Computed values

compound	space group	theory	conventional cell volume [Å³]	number of formula units Z
Pt1 S6 Se2 Sn3	No. 8	r2SCAN+D3(BJ)	544.3	2
MgLaCu2	Fm-3m	PBEsol	314.0	4